Calculated properties

Within r²SCAN, ThCu4Zn2 (space group I4/mmm) is found to have a volume of the unit cell of 211.0 Å³ and a number of atoms in the cell of 14.
C15 HoPt2 was studied in BLYP, where its volume of the unit cell (24 atoms) equals 475.0 Å³.
tetragonal Ni3Zn (space group I4/mmm) was studied in OFR2, where its volume of the unit cell equals 87.12 Å³ and its number of atoms in the cell equals 8.
Within rVV10, Mo2ReSnS8 (space group Amm2) is found to have a volume of the unit cell (48 atoms) of 953.1 Å³.
tetragonal Ta4Mo3 (space group I4/mmm) was studied in r²SCAN, where its volume of the unit cell (14 atoms) equals 235.5 Å³ and its volume per atom equals 16.82 Å³.
Within PET-OMat-S (machine-learned potential), orthorhombic PtSnSe (space group Pca2_1) is found to have a volume of the unit cell (Z = 4) of 257.2 Å³.
Within r²SCAN, o-hafnium oxide (space group Pca2_1) is found to have a volume of the unit cell (12 atoms) of 133.5 Å³.
trigonal W2MoO9 (space group P-3m1) was studied in PET-MAD-S 1.6 (machine-learned potential), where its volume of the unit cell (12 atoms) equals 163.8 Å³.
Ba2Au3Si (space group Pmm2) was studied in HSE06, where its volume of the unit cell equals 169.4 Å³ and its number of atoms in the cell equals 6.
Within GGA-PBEsol, tetragonal YTiGe (space group I4/mmm) is found to have a volume of the unit cell (12 atoms) of 244.1 Å³ and a volume per atom of 20.34 Å³.
SrZnOTe (space group Cmc21) was studied in MACE-MPA-0+D3(BJ) (machine-learned potential), where its volume of the unit cell (16 atoms) equals 368.0 Å³ and its volume per atom equals 23.00 Å³.
Within r²SCAN+D4, monoclinic Te2BrCl (space group C2/m) is found to have a volume of the unit cell of 517.0 Å³, a number of formula units Z of 4 and a volume per atom of 32.31 Å³.
rhombohedral TiTa2NbN4 (space group R3m) was studied in r²SCAN, where its volume of the unit cell (hexagonal axes) equals 249.3 Å³ and its number of atoms in the cell equals 24.
Within GGA-PBEsol, orthorhombic Ni4GaSi (space group Pmn2_1) is found to have a volume of the unit cell of 131.4 Å³, a number of formula units Z of 2 and a volume per atom of 10.95 Å³.
Within SevenNet-l3i5 (machine-learned potential), hexagonal RhCo7 (space group P-6m2) is found to have a volume of the unit cell (Z = 1) of 90.47 Å³.
Within r²SCAN, tetragonal LiNiCo3S4 (space group P-42m) is found to have a volume of the unit cell of 152.9 Å³ and a number of formula units Z of 1.
CsCl-type TmCd was studied in vdW-DF-cx, where its volume of the unit cell (Z = 1) equals 48.08 Å³.
CaPd6In (space group P-6m2) was studied in r²SCAN, where its volume of the unit cell equals 132.4 Å³ and its number of atoms in the cell equals 8.
hexagonal iron(II) sulfide (space group P6_3/mmc) was studied in PET-OMat-S (machine-learned potential), where its volume of the unit cell equals 48.89 Å³ and its number of atoms in the cell equals 4.
Within PET-OMat-S (machine-learned potential), orthorhombic NbV2C (space group Cmcm) is found to have a volume of the unit cell of 192.6 Å³ and a number of formula units Z of 4.
Within GGA-PBEsol, tetragonal Zr2CoAu3 (space group P4mm) is found to have a volume of the unit cell of 103.3 Å³ and a number of formula units Z of 1.
Within r²SCAN, monoclinic CeRuSn (space group C2/m) is found to have a volume of the unit cell of 274.6 Å³ and a number of formula units Z of 4.
rhombohedral ZnTlAsSe (space group R3m) was studied in r²SCAN, where its volume of the unit cell (hexagonal axes) equals 322.8 Å³ and its number of atoms in the cell equals 12.
Within MACE-MPA-0+D3(BJ) (machine-learned potential), AuCuGa2O4 (space group P-6m2) is found to have a volume of the unit cell of 93.95 Å³ and a number of formula units Z of 1.